Calculated properties

crystal  space group  method  result
Cr5Fe  Cmmm  r²SCAN  E above hull 144 meV/atom; cohesion energy 3.54 eV/atom; density of states at the Fermi level 0.18 per eV per atom; unrenormalised electronic heat capacity coefficient 2.52 mJ/(mol K²); D_calc 6.99 g/cc
Ba₈Rh₃Au₂  C2/m, monoclinic  r²SCAN  E above hull 33 meV/atom; cohesion energy 3.40 eV/atom; density of states at the Fermi level 0.54 per eV per atom; unrenormalised electronic heat capacity coefficient 16.4 mJ/(mol K²); D_calc 5.66 g/cc; SOC-corrected formation energy -0.357 eV/atom
GdPtAs  P6₃/mmc, hexagonal  r²SCAN  E above hull 0.0 meV/atom; cohesion energy 5.55 eV/atom; density of states at the Fermi level 0.19 per eV per atom; unrenormalised electronic heat capacity coefficient 1.32 mJ/(mol K²); D_calc 11.47 g/cc; SOC-corrected formation energy -1.338 eV/atom
RhPtAu₂Bi₆  P2₁/c, monoclinic  r2SCAN+rVV10  E above hull 82 meV/atom; cohesion energy 3.56 eV/atom; density of states at the Fermi level 0.48 per eV per atom; unrenormalised electronic heat capacity coefficient 11.2 mJ/(mol K²); D_calc 12.97 g/cc; SOC-corrected formation energy -0.006 eV/atom
Ti₃MoAu  Cmcm, orthorhombic  r²SCAN  E above hull 76 meV/atom; cohesion energy 4.88 eV/atom; density of states at the Fermi level 0.67 per eV per atom; unrenormalised electronic heat capacity coefficient 7.95 mJ/(mol K²); D_calc 9.01 g/cc; SOC-corrected formation energy -0.284 eV/atom
ScIrSb  Pnma, orthorhombic  r²SCAN  E above hull 87 meV/atom; cohesion energy 5.45 eV/atom; density of states at the Fermi level 0.42 per eV per atom; unrenormalised electronic heat capacity coefficient 2.94 mJ/(mol K²); D_calc 10.24 g/cc; SOC-corrected formation energy -0.871 eV/atom
Zr₃RuO  Cmcm, orthorhombic  r²SCAN  E above hull 50 meV/atom; cohesion energy 6.67 eV/atom; density of states at the Fermi level 0.49 per eV per atom; unrenormalised electronic heat capacity coefficient 5.80 mJ/(mol K²); D_calc 7.73 g/cc
Ti5AgAl4  P4/mmm  r²SCAN  E above hull 18 meV/atom; cohesion energy 4.42 eV/atom; density of states at the Fermi level 0.62 per eV per atom; unrenormalised electronic heat capacity coefficient 14.6 mJ/(mol K²); D_calc 4.65 g/cc
Ni₃PtZn₄  Pmmm, orthorhombic  r²SCAN  E above hull 15 meV/atom; cohesion energy 3.53 eV/atom; density of states at the Fermi level 0.27 per eV per atom; unrenormalised electronic heat capacity coefficient 5.12 mJ/(mol K²); D_calc 10.68 g/cc; SOC-corrected formation energy -0.332 eV/atom
Zr₆MnCu  I4/mmm, tetragonal  r²SCAN  E above hull 89 meV/atom; cohesion energy 5.15 eV/atom; density of states at the Fermi level 0.83 per eV per atom; unrenormalised electronic heat capacity coefficient 15.60 mJ/(mol K²); D_calc 6.74 g/cc
Au5Bi2  C2/m  r²SCAN  E above hull 59 meV/atom; cohesion energy 3.04 eV/atom; density of states at the Fermi level 0.33 per eV per atom; unrenormalised electronic heat capacity coefficient 5.46 mJ/(mol K²); D_calc 15.35 g/cc; SOC-corrected formation energy 0.099 eV/atom
CaPd₄AlSn₂  R-3m, rhombohedral  r²SCAN  E above hull 66 meV/atom; cohesion energy 4.27 eV/atom; density of states at the Fermi level 0.38 per eV per atom; unrenormalised electronic heat capacity coefficient 7.04 mJ/(mol K²); D_calc 8.10 g/cc; SOC-corrected formation energy -0.686 eV/atom
TiPd₂CuAu  P2₁/m, monoclinic  r²SCAN  E above hull 47 meV/atom; cohesion energy 4.46 eV/atom; density of states at the Fermi level 0.59 per eV per atom; unrenormalised electronic heat capacity coefficient 7.00 mJ/(mol K²); D_calc 11.67 g/cc; SOC-corrected formation energy -0.429 eV/atom
Ca₂YAu₆  C2/m, monoclinic  r²SCAN  E above hull 87 meV/atom; cohesion energy 3.93 eV/atom; density of states at the Fermi level 0.37 per eV per atom; unrenormalised electronic heat capacity coefficient 7.74 mJ/(mol K²); D_calc 11.75 g/cc; SOC-corrected formation energy -0.718 eV/atom
Y₁₀Bi₃Sb₃  P-62m, hexagonal  r2SCAN+rVV10  E above hull 3 meV/atom; cohesion energy 4.72 eV/atom; density of states at the Fermi level 0.59 per eV per atom; unrenormalised electronic heat capacity coefficient 22.2 mJ/(mol K²); D_calc 6.97 g/cc; SOC-corrected formation energy -0.985 eV/atom
BaCo2Ga3Al6  P6/mmm  r²SCAN  E above hull 65 meV/atom; cohesion energy 3.84 eV/atom; density of states at the Fermi level 0.14 per eV per atom; unrenormalised electronic heat capacity coefficient 4.0 mJ/(mol K²); D_calc 4.90 g/cc
CrPd2  Immm  r²SCAN  E above hull 0.0 meV/atom; cohesion energy 4.06 eV/atom; density of states at the Fermi level 0.80 per eV per atom; unrenormalised electronic heat capacity coefficient 5.70 mJ/(mol K²); D_calc 9.98 g/cc
Fe₃Ir₂Pt  P4/mmm, tetragonal  r²SCAN  E above hull 0.0 meV/atom; cohesion energy 5.91 eV/atom; density of states at the Fermi level 0.55 per eV per atom; unrenormalised electronic heat capacity coefficient 7.74 mJ/(mol K²); D_calc 15.29 g/cc; SOC-corrected formation energy -0.247 eV/atom
LaMgAuAl2  Imm2  r²SCAN  E above hull 26 meV/atom; cohesion energy 3.86 eV/atom; density of states at the Fermi level 0.49 per eV per atom; unrenormalised electronic heat capacity coefficient 5.75 mJ/(mol K²); D_calc 6.22 g/cc; SOC-corrected formation energy -0.629 eV/atom
Li₄Pu₃HfS₈  R-3m, rhombohedral  r²SCAN  E above hull 56 meV/atom; cohesion energy 4.72 eV/atom; density of states at the Fermi level 0.50 per eV per atom; unrenormalised electronic heat capacity coefficient 18.7 mJ/(mol K²); D_calc 6.03 g/cc; SOC-corrected formation energy -1.829 eV/atom
Ba₅La  Cm, monoclinic  r²SCAN  E above hull 44 meV/atom; cohesion energy 2.31 eV/atom; density of states at the Fermi level 0.82 per eV per atom; unrenormalised electronic heat capacity coefficient 11.64 mJ/(mol K²); D_calc 3.80 g/cc
V₂RhIr  P4/mmm, tetragonal  r²SCAN  E above hull 51 meV/atom; cohesion energy 5.96 eV/atom; density of states at the Fermi level 1.02 per eV per atom; unrenormalised electronic heat capacity coefficient 9.64 mJ/(mol K²); D_calc 12.18 g/cc; SOC-corrected formation energy -0.479 eV/atom
V₂TeSe₃  Pm, monoclinic  r2SCAN+rVV10  E above hull 74 meV/atom; cohesion energy 4.18 eV/atom; density of states at the Fermi level 0.40 per eV per atom; unrenormalised electronic heat capacity coefficient 5.70 mJ/(mol K²); D_calc 5.91 g/cc; SOC-corrected formation energy -0.769 eV/atom
Cr₂Rh₅Ir  Amm2, orthorhombic  r²SCAN  E above hull 25 meV/atom; cohesion energy 5.31 eV/atom; density of states at the Fermi level 0.97 per eV per atom; unrenormalised electronic heat capacity coefficient 18.24 mJ/(mol K²); D_calc 12.43 g/cc; SOC-corrected formation energy -0.146 eV/atom